DFT results

## ScAlO3 (C2/m)
MACE-MPA-0 (machine-learned potential) results
volume of the unit cell: 212.4 Å³
number of atoms in the cell: 20

## LaNiIn (Pnma)
GGA-PBEsol results
volume of the unit cell: 257.0 Å³
number of atoms in the cell: 12
volume per atom: 21.42 Å³